{"formula": "C5HfNNb3Ti2", "sg": "#8", "xc": "r2SCAN", "unit cell volume (Z = 2) [Å³]": 264.3, "volume per atom [Å³]": 11.01}
{"formula": "La-Fe-In compound La2Fe2In", "sg": "#127", "xc": "PBE", "unit cell volume [Å³]": 234.4, "number of formula units Z": 2}
{"formula": "Mg-In-Ga compound Mg4In4Ga", "sg": "#8", "xc": "PBEsol", "unit cell volume (Z = 2) [Å³]": 398.4}
{"formula": "Ti-Nb-W-Al compound TiNb5W2Al4", "sg": "#107", "xc": "PBEsol", "unit cell volume (Z = 2) [Å³]": 391.7, "volume per atom [Å³]": 16.32}
{"formula": "NRhRuY4Zr", "sg": "#9", "xc": "r2SCAN", "unit cell volume (32 atoms) [Å³]": 684.5}
{"formula": "CHf2N", "sg": "#166", "xc": "vdW-DF2", "unit cell volume (hexagonal axes) [Å³]": 153.8, "number of formula units Z": 3, "volume per atom [Å³]": 12.81}
{"formula": "GeHf2O8Si", "sg": "#119", "xc": "PET-OMat-S (machine-learned potential)", "unit cell volume [Å³]": 273.9, "number of formula units Z": 2}
{"formula": "La-Mg-Ni-Ag compound La3Mg3Ni2Ag", "sg": "#189", "xc": "r2SCAN", "unit cell volume (Z = 1) [Å³]": 211.0}
{"formula": "ordered Si2.5Ge0.5P4", "sg": "#9", "xc": "PET-MAD-S 1.6 (machine-learned potential)", "unit cell volume (56 atoms) [Å³]": 1171}
{"formula": "tetragonal Cl3CsSr", "xc": "r2SCAN", "unit cell volume [Å³]": 355.7, "number of atoms in the cell": 10}
{"formula": "Zr-Au-Al compound ZrAuAl", "sg": "#187", "xc": "r2SCAN", "unit cell volume [Å³]": 110.9, "number of atoms in the cell": 6}
{"formula": "Cd3SSe3Zn", "sg": "#6", "xc": "PET-OMat-S (machine-learned potential)", "unit cell volume [Å³]": 218.4, "number of atoms in the cell": 8}
{"formula": "La-Pd compound LaPd2", "sg": "#191", "xc": "MACE-MPA-0 (machine-learned potential)", "unit cell volume (3 atoms) [Å³]": 68.22}
{"formula": "Br4CMg4", "sg": "#139", "xc": "PBE+D3", "unit cell volume (Z = 2) [Å³]": 358.5}
{"formula": "CaPbF4 (calcium lead fluoride)", "sg": "#166", "xc": "PBEsol", "unit cell volume (hexagonal axes, Z = 3) [Å³]": 273.5}
{"formula": "K2ThCl4IBr", "sg": "Cm", "xc": "PBEsol", "unit cell volume [Å³]": 626.2, "number of formula units Z": 2, "volume per atom [Å³]": 34.79}